Computed values

rhombohedral La6OsO12 [No. 148] by DFT (r2SCAN) => spontaneous magnetization 0.077 T